- Al2Te4O11 in P21/c, #14: r2SCAN+rVV10 total magnetic moment per formula unit 0.00 μB